* B1 magnesia, aluminum substituting for magnesium adjacent to lithium substituting for magnesium (Al(Mg)–Li(Mg)): DFT-HSE06 (remark: shallow levels aren't counted) most positive stable charge state 1 e, lowest stable charge state 0 e
* cubic gallium(III) arsenide, sulfur substituting for arsenic adjacent to tellurium substituting for arsenic (S(As)–Te(As)): DFT-HSE06 (remark: shallow levels aren't counted) most positive stable charge state 2 e